Computed values

[r2SCAN+rVV10] rhombohedral Ga₃NaTe₅ (#155): mean Bader charge on sodium atoms = 0.85 e, mean Bader charge on gallium atoms = 0.68 e, mean Bader charge on tellurium atoms = -0.58 e